Computed values

Boltzmann transport at a constant relaxation time (r²SCAN's bands fitted to HSE06's, with spin-orbit coupling) gives Si₇C [P-43m] an n-type Seebeck coefficient S (CRTA, n = 10²⁰ cm⁻³, T = 300 K) of -37 μV/K, a hole m*_cond at p = 10²⁰ cm⁻³ and 300 K of 0.38 m_0, a CRTA Seebeck coefficient α at a p-type carrier density of 10²⁰ cm⁻³ and 300 K of 129 μV/K, a ratio of the maximum n-type power factor along the best axis to the worst-axis power factor at the same carrier concentration and 300 K of 1.0, a thermoelectric power factor (PF) anisotropy ratio, best/worst axis, with hole doping optimised for the best axis (T = 300 K) of 1.0 and a complexity factor (n-type, 10²⁰ carriers/cm³, 300 K) of 0.9.